Calculated properties

AgAu2SnTe4 in I-42m
functional: r2SCAN+rVV10
mean atoms-in-molecules (AIM) basin volume for Ag: 24.8 Å^3
mean atoms-in-molecules (AIM) basin volume for Au: 28.9 Å^3
mean atoms-in-molecules (AIM) basin volume for Sn: 27.2 Å^3
mean atoms-in-molecules (AIM) basin volume for Te: 35.6 Å^3

Heusler Co₂MnSb in Fm-3m, no. 225
functional: r2SCAN
max. phonon frequency: 270 cm⁻¹
mean phonon frequency: 193 cm⁻¹
equivalent Debye temperature for the first phonon frequency moment: 369 K
max. phononic bandgap width: 0 cm⁻¹
zero-point vibrational energy (ZPVE): 35.8 meV atom⁻¹
isochoric specific heat capacity (298 K): 0.314 J/(g K)

SrIn₂Cl₄ in C2/m, no. 12
functional: r2SCAN+rVV10
energy above the hull (EAH): 83 meV atom⁻¹
cohesive energy E_c: 3.53 eV per atom
theoretical density: 3.39 g cm⁻³

H₃PO₃ in Pna2₁, no. 33
functional: r2SCAN+rVV10
effective mass of holes in the c direction: 7.0 m0
effective mass of holes in the a direction: 8.3 m0
hole effective mass along the b axis: 12 m0

Bi₂SbS₄ in Imma, no. 74, uniaxially strained by +1% along [100]
functional: HSE06
density of states within about 0.4 eV of the Fermi energy: 0.288 states/eV per atom
strain energy: 0.183 meV atom⁻¹
σ_uniaxial (tensile > 0): 0.197 GPa

irarsite (IrAsS) in P2₁3, no. 198
functional: PBEsol
calculated energy gap: 1.42 eV

ScB₂C in Pbam, no. 55
functional: r2SCAN
λ at the reflectance dip: 450 nm
reflectance R(λ_dip): 30 %

Ge₁₁Si₁₈P₃ in P1, no. 1
functional: r2SCAN
elastic constant C45: 8.8 GPa
elastic constant C46: 2.7 GPa
elastic constant C56: -1.5 GPa

Ti₂Ni₂Cu in P4/mbm, no. 127
functional: r2SCAN
L*: 79
CIE a*: 1
colour coordinate b*: -2
C*_ab: 2

Mn₂Os₇ in P-3m1, no. 164
functional: r2SCAN
ΔH_f: 0.26 eV per atom

PaTaO₅ in C2/c, no. 15
functional: an optimally tuned hybrid (PBE-based, with a spin-orbit correction)
calculated band gap indirectness (E_dir − E_g) from the optimally tuned hybrid: 0.00 eV

KLiPbO₃ in P2₁/m, no. 11
functional: r2SCAN shifted to the HSE06 gap
long-wavelength refractive index: 1.92
clamped-ion dielectric permittivity ε(∞): 3.68
refractive index at 589 nm: 2.00
birefringence Δn at long wavelengths: 0.159
refractive-index anisotropy at 589 nm: 0.181
constringence: 13

La₂CrO₂Se₂ in P-1, no. 2
functional: r2SCAN shifted to the HSE06 gap
calculated excess of the optical onset over the energy gap: 0.12 eV
direct absorption edge (α = 10 μm⁻¹): 2.59 eV
direct-transition absorption coefficient α(589 nm): 0.00 per μm
ideal solar cell efficiency for a 0.5 μm thick absorber with direct absorption only: 17.5 %

MnPt in Pmma, no. 51
functional: MACE-MPA-0 (machine-learned potential)
remark: not the ground state
ΔH_f: -0.39 eV per atom

Y₃CuSiS₇ in P6₃, no. 173, V_S, 6c site (0.11, 0.58, 0.74)
functional: r2SCAN with HSE06 band edges
remark: further charges may be stable
ZPL energy for hole capture by the +1 charge state: 1.62 eV
Franck–Condon shift for hole capture at charge +1: 1.51 eV
mean energy of the phonons coupled to hole capture by a centre of charge +1: 15 meV
lower bound on the Huang–Rhys factor S for hole capture in charge state +1: 97.5
classical activation energy for non-radiative capture of a hole by the defect with charge +1: 0.00 eV

Sn₂Pb₂S₃Se in Cm, no. 8
functional: PBEsol
lowest ω_opt(Γ) (< 0 if imaginary): 34.06 cm⁻¹

spinel CdRh₂O₄
functional: PBEsol
lowest ω_opt(Γ) (< 0 if imaginary): 117.9 cm⁻¹
directionally averaged lattice thermal conductivity κ_L at room temperature: 21.27 W/m·K
κ_l,avg (300 K, no isotope scattering): 21.52 W/m·K

NbPdGa2 in P4/mmm
functional: r2SCAN
mean atoms-in-molecules (AIM) basin volume for Nb: 16.3 Å^3
mean atoms-in-molecules (AIM) basin volume for Pd: 16.6 Å^3
mean atoms-in-molecules (AIM) basin volume for Ga: 14.3 Å^3

Gd₂Cl₅ in P2₁/m, no. 11
functional: r2SCAN+rVV10 shifted to the HSE06 gap
refractive index n at 18° from [100] (λ = 589 nm): 1.99
refractive index at 17° from [001] at a wavelength of 589 nm: 2.30
b-axis refractive index at 589 nm: 3.01

La3Y13O24 in C2
functional: r2SCAN
elastic constant C46: -0.6 GPa

BiSbSeBr in R-3m, no. 166
functional: r2SCAN+rVV10
energy above the hull (EAH): 24 meV atom⁻¹
cohesive energy E_c: 2.83 eV per atom
theoretical density: 6.26 g cm⁻³
formation energy per atom including spin-orbit coupling: -0.385 eV per atom

Ba₈Y₃Pt₄O₁₈ in Pm-3m, no. 221
functional: r2SCAN
occupation n_2p per O atom: 5.1
normalized first moment of the occupied O 2p projected density of states about E_F: -3.26 eV

MgAu₂F₈ in C2/m, no. 12, 2D form, 1L
functional: HSE06+D3
CBM depth below vacuum: 5.46 eV

Mn4Pt15Al in P4/mmm
functional: r2SCAN
calculated energy gap: 0.00 eV